{"formula": "LaSrBa₂O₄", "sg": "No. 10", "xc": "r²SCAN", "permittivity at 633 nm (ε1)": 0.48, "permittivity at 633 nm (ε2)": 0.85}
{"formula": "La9In2Al", "sg": "P4/mmm", "xc": "r²SCAN", "formation energy [eV/atom]": -0.3}
{"formula": "PdAc₄O₇", "sg": "No. 12", "xc": "r²SCAN", "volume [Å³/atom]": 17}
{"formula": "GaRh₃Mg₂", "sg": "No. 65", "xc": "r²SCAN", "field gradient Vzz (Mg) [×10²¹ V/m²]": 0.20, "field gradient's asymmetry (Mg)": 0.00, "quadrupole coupling size (Mg) [MHz]": 0.942, "highest NQR line (Mg) [MHz]": 0.283, "field gradient Vzz (Ga) [×10²¹ V/m²]": -2.39, "field gradient's asymmetry (Ga)": 0.68}
{"formula": "ZnCuIrSr", "sg": "No. 160", "case": "ε = -1.5% along [11̄00], all other strain components zero", "xc": "HSE", "lowest optical phonon at the zone centre (negative if imaginary) [cm⁻¹]": 67.25}
{"formula": "ordered Hf₀.₅Ti₀.₅I₃", "sg": "No. 12", "xc": "HSE", "computed least direct gap [eV]": 1.74, "computed band gap with spin-orbit coupling [eV]": 1.69}
{"formula": "Eu4AgAs", "sg": "Cmmm", "xc": "r2SCAN+SOC", "remark": "doubtful", "density of states within about 0.2 eV of the Fermi level [states/eV per atom]": 1.218}
{"formula": "ScYTeO₆", "sg": "No. 163", "xc": "r²SCAN", "computed least direct gap with spin-orbit coupling [eV]": 4.15}
{"formula": "C₁₂H₈O₂N₄", "sg": "No. 12", "xc": "r2SCAN + SOC", "valence spin splitting [meV]": 0.00, "valence spin splitting coefficient α [eV Å]": 0.00, "conduction spin splitting [meV]": 0.00, "conduction spin splitting coefficient α [eV Å]": 0.00}
{"formula": "α-CaAlF5", "sg": "C2/c", "xc": "r²SCAN", "bulk over shear modulus": 2.12, "longitudinal sound speed [km/s]": 6.88, "transverse sound speed [km/s]": 3.70, "mean sound speed [km/s]": 4.13, "Debye temperature [K]": 523, "minimum lattice thermal conductivity [W/(m K)]": 1.4}
{"formula": "BaLaAgO3", "sg": "P21/m", "xc": "r²SCAN", "vibrational free energy (50 K) [meV/atom]": 40, "vibrational free energy (100 K) [meV/atom]": 35, "vibrational free energy (200 K) [meV/atom]": 16, "vibrational free energy (298 K) [meV/atom]": -13, "vibrational free energy (600 K) [meV/atom]": -141, "vibrational free energy (1000 K) [meV/atom]": -371}
{"formula": "C₅H₆N₂O₅", "sg": "No. 2", "case": "-2.4% (001) biaxial strain", "xc": "r2SCAN+rVV10", "hole mass (harmonic mean over directions) [m_e]": 2.237}